First-principles data

* monoclinic tricadmium tellurate (space group P2₁/c): r2SCAN meta-GGA Cd 4d PDOS per atom integrated over occupied states 9.9, centre of gravity of the occupied Cd 4d states with respect to the top of the valence band -6.32 eV, Te 5s PDOS per atom integrated over occupied states 0.7, centre of gravity of the occupied Te 5s states with respect to the top of the valence band -9.44 eV, Te 5p PDOS per atom integrated over occupied states 1.2, centre of gravity of the occupied Te 5p states with respect to the top of the valence band -5.12 eV
* cubic NaCaTlSn (space group F-43m): r2SCAN meta-GGA Sn 5p PDOS per atom integrated over occupied states 3.4, centre of gravity of the occupied Sn 5p states with respect to the top of the valence band -1.35 eV